Computed values

Within r2SCAN meta-GGA, Sr₃Ag₂Au₄ (C2/m, #12) is found to have a mean Bader basin volume (Sr) of 19.3 Å³, a mean Bader basin volume (Ag) of 24.9 Å³ and a mean Bader basin volume (Au) of 30.3 Å³.
Within r2SCAN meta-GGA, Ba₂VN₃ (Cmce, #64) is found to have a mean Bader basin volume (Ba) of 25.1 Å³, a mean Bader basin volume (V) of 8.0 Å³ and a mean Bader basin volume (N) of 17.5 Å³.
Within r2SCAN meta-GGA, YRh₄B₄ (P4₂/n, #86) is found to have a mean Bader basin volume (Y) of 14.8 Å³, a mean Bader basin volume (Rh) of 16.0 Å³ and a mean Bader basin volume (B) of 8.2 Å³.
Y₃Ni₂PdIn₃ (P6̄2m, #189) was studied in r2SCAN meta-GGA, where its mean Bader basin volume (Y) equals 16.1 Å³, its mean Bader basin volume (Ni) equals 22.2 Å³, its mean Bader basin volume (Pd) equals 22.0 Å³ and its mean Bader basin volume (In) equals 23.9 Å³.
Within r2SCAN meta-GGA, SrLa₄N₅ (Immm, #71) is found to have a mean Bader basin volume (Sr) of 17.7 Å³, a mean Bader basin volume (La) of 20.0 Å³ and a mean Bader basin volume (N) of 17.6 Å³.
Ta₄CrSi₃ (I4/mcm, #140) was studied in r2SCAN meta-GGA, where its mean Bader basin volume (Ta) equals 14.8 Å³, its mean Bader basin volume (Cr) equals 11.7 Å³ and its mean Bader basin volume (Si) equals 16.6 Å³.
Within r2SCAN meta-GGA, Mo5NiRh6 (Immm) is found to have a mean Bader basin volume (Mo) of 13.3 Å³, a mean Bader basin volume (Ni) of 11.3 Å³ and a mean Bader basin volume (Rh) of 15.3 Å³.
C₁₂H₈CdN₈S₂ (P1̄, #2) was studied in r2SCAN+rVV10, where its mean Bader basin volume (Cd) equals 15.4 Å³, its mean Bader basin volume (C) equals 9.6 Å³, its mean Bader basin volume (N) equals 14.8 Å³, its mean Bader basin volume (H) equals 5.5 Å³ and its mean Bader basin volume (S) equals 29.8 Å³.